Simulation summary

crystal & symmetry & case & theory & result \\
\hline
MgInF$_{6}$ & Fm$\bar{3}$m, #225 & - & r2SCAN & avg. spin mag. moment per F (own + induced) 0.17 Bohr magnetons \\
M-LiTa$_{3}$O$_{8}$ & - & calculated at 300 K & r2SCAN & median mean free path Λ of thermal energy carriers 22 nm; median group velocity of heat-carrying phonons 2.3 km/s; τ$_{median}$ of heat-conducting phonons 8.9 ps \\